Computed values

crystal  space group  method  result
NaHI₂  Pnma  r2SCAN+rVV10  field gradient Vzz (Na) 0.20 ×10²¹ V/m²; field gradient's asymmetry (Na) 0.10; quadrupole coupling size (Na) 0.505 MHz; highest NQR line (Na) 0.253 MHz; field gradient Vzz (H) 0.49 ×10²¹ V/m²; field gradient's asymmetry (H) 0.02
Rb₃Y₂InO₆  C2/m  r²SCAN  field gradient Vzz (Y) 9.19 ×10²¹ V/m²; field gradient's asymmetry (Y) 0.00; field gradient Vzz (In) 5.30 ×10²¹ V/m²; field gradient's asymmetry (In) 0.00; quadrupole coupling size (In) 98.8 MHz; highest NQR line (In) 16.5 MHz
Y₄MgZnAl₂  R3̄m  r²SCAN  field gradient Vzz (Mg) -0.29 ×10²¹ V/m²; field gradient's asymmetry (Mg) 0.00; quadrupole coupling size (Mg) 1.38 MHz; highest NQR line (Mg) 0.413 MHz; field gradient Vzz (Zn) 0.84 ×10²¹ V/m²; field gradient's asymmetry (Zn) 0.00
Sr2MnPd3Ge4  P-4m2  r²SCAN  field gradient Vzz (Sr) 1.61 ×10²¹ V/m²; field gradient's asymmetry (Sr) 0.05; quadrupole coupling size (Sr) 11.9 MHz; highest NQR line (Sr) 1.98 MHz; field gradient Vzz (Mn) 1.99 ×10²¹ V/m²; field gradient's asymmetry (Mn) 0.00
Ag₃Sb₃O₆(PO₄)₂  P2₁/c  r²SCAN  field gradient Vzz (P) -3.01 ×10²¹ V/m²; field gradient's asymmetry (P) 0.45
Cs3KTe2O8  P-3m1  r²SCAN  field gradient Vzz (K) -1.04 ×10²¹ V/m²; field gradient's asymmetry (K) 0.00; quadrupole coupling size (K) 1.52 MHz; highest NQR line (K) 0.758 MHz; field gradient Vzz (Te) -3.84 ×10²¹ V/m²; field gradient's asymmetry (Te) 0.00
InAl2Ge2  P-3m1  r²SCAN  field gradient Vzz (In) 0.55 ×10²¹ V/m²; field gradient's asymmetry (In) 0.00; quadrupole coupling size (In) 10.4 MHz; highest NQR line (In) 1.73 MHz; field gradient Vzz (Al) 0.87 ×10²¹ V/m²; field gradient's asymmetry (Al) 0.00
Ba₂ZrSnO₆  Fm3̄m  r²SCAN  field gradient Vzz (Ba) 0.00 ×10²¹ V/m²; field gradient Vzz (Zr) 0.00 ×10²¹ V/m²; field gradient Vzz (Sn) 0.00 ×10²¹ V/m²; field gradient Vzz (O) 4.83 ×10²¹ V/m²; field gradient's asymmetry (O) 0.00; quadrupole coupling size (O) 2.99 MHz